Computed values

Task: estimate the r2SCAN+rVV10 with HSE06 band edges result for the point defect V_S in I-copper tungsten sulfide.
Answer: transition level above valence band (+1/0) 0.40 eV, transition level below conduction band (+1/0) 1.93 eV, transition level above valence band (0/-1) 2.29 eV and transition level below conduction band (0/-1) 0.04 eV

Q: What does r2SCAN give for Nb on W's site next to P on Se's site in 2H-WSe2 (space group P63/mmc)?
A: The transition level above valence band (0/-1) is 0.11 eV and the transition level above valence band (-1/-2) is 0.50 eV.